Formula, Symmetry, Functional, Unit cell volume (hexagonal axes) [Å³], Number of formula units Z
SnGeSe2, R-3m, PET-OMat-S (machine-learned potential), 604.1, 6